First-principles data

According to r²SCAN, Pd8Sn2B (palladium tin boride) [Immm] has a Vzz at the Sn nucleus of -4.71 ×10²¹ V/m², an electric field gradient asymmetry η at the tin nucleus of 0.60, a Vzz at the B nucleus of 1.64 ×10²¹ V/m², an electric field gradient asymmetry η at the boron nucleus of 0.22, an absolute value of the nuclear quadrupole coupling constant of boron of 1.61 MHz and a highest nuclear quadrupole resonance frequency of boron of 0.813 MHz. At the r²SCAN+rVV10 level, C2H2K2N8O5 [Pnna] shows a Vzz at the C nucleus of 1.68 ×10²¹ V/m², an electric field gradient asymmetry η at the carbon nucleus of 0.03, a Vzz at the H nucleus of 3.69 ×10²¹ V/m², an electric field gradient asymmetry η at the hydrogen nucleus of 0.11, an absolute value of the nuclear quadrupole coupling constant of hydrogen of 0.255 MHz and a highest nuclear quadrupole resonance frequency of hydrogen of 0.198 MHz.